DFT results

r2SCAN gives Cu2CdGeSe3S (Cm) (remark: signs depend on the cell's orientation) a piezoelectric stress coefficient (e11) of -0.01 C/m², a piezoelectric stress coefficient (e12) of 0.02 C/m², a piezoelectric stress coefficient (e13) of 0.02 C/m², a piezoelectric stress coefficient (e15) of -0.11 C/m², a piezoelectric stress coefficient (e24) of 0.16 C/m² and a piezoelectric stress coefficient (e26) of 0.03 C/m².